DFT results

Within DFT (r2SCAN), ReU3O12 (Im-3m) ((110)-plane biaxial strain: +2.25%) is found to have a mean in-plane stress, positive in tension of 4.825 GPa.